Computed values

## YbMnGe (P6̄2m)
DFT-r2SCAN results
log moment slope with log volume: 0.38
hydrostatic bulk modulus: 67.8 GPa

## famatinite (Cu₃SbS₄), (1 1 0)-oriented surface, top layer S, then 2 Cu
DFT-r2SCAN results
work function: 5.56 eV

## TiFePtAl (F-43m)
DFT-r2SCAN results
formation energy: -0.76 eV/atom

## Ni₄Sb (Imma)
DFT-r2SCAN results
net spin moment (with spin-orbit coupling): 1.60 μB per formula unit